{"compound": "ScNb2Al4", "space_group": "I4/mmm", "method": "PET-OMat-S (machine-learned potential)", "volume of the conventional unit cell [Å³]": 253.6, "number of formula units Z": 2, "volume per atom [Å³]": 18.12}
{"compound": "NaTaO3", "space_group": "R3c", "method": "PET-MAD-S 1.6 (machine-learned potential)", "unit-cell volume (hexagonal axes, Z = 6) [Å³]": 354.5}
{"compound": "ordered In0.25Ga0.375Al0.375N", "space_group": "Pm, no. 6", "method": "PET-OMAD-S (machine-learned potential)", "unit cell volume [Å³]": 192.0, "number of atoms in the cell": 16}
{"compound": "antiperovskite Mn3HgN", "space_group": "Pm-3m", "method": "DFT (r2SCAN)", "unit cell volume [Å³]": 68.90, "number of atoms in the cell": 5, "volume per atom [Å³]": 13.78}
{"compound": "Cd5Na7", "space_group": "C2/m, no. 12", "method": "r²SCAN+rVV10", "unit cell volume [Å³]": 643.9, "number of atoms in the cell": 24}
{"compound": "Cu3Ni2", "space_group": "P-3m1, no. 164", "method": "DFT (PBEsol)", "unit cell volume [Å³]": 61.27, "number of formula units Z": 1}
{"compound": "WVC2", "space_group": "Pmm2, no. 25", "method": "PET-MAD-S 1.6 (machine-learned potential)", "unit cell volume (Z = 1) [Å³]": 39.43, "volume per atom [Å³]": 9.857}
{"compound": "Fe2NaF6", "space_group": "P42nm, no. 102", "method": "r²SCAN+U", "volume of the unit cell [Å³]": 223.7, "number of formula units Z": 2}